DFT results

Calculations on the F_i defect in Pt2Si [I4/mmm] with r2SCAN meta-GGA (remark: for that concentration alone) yield a binding energy of one added F atom of -0.03 eV.